Within DFT (LDA), CdI2-type VTe$_2$ is found to have a magnetic moment of 0.27 μB/formula unit.
Within DFT (r2SCAN), FeNi$_7$Ge$_4$O$_{16}$ [P$\bar{1}$, no. 2] (remark: another spin order may be lower) is found to have a net magnetic moment of 1.99 μB/formula unit.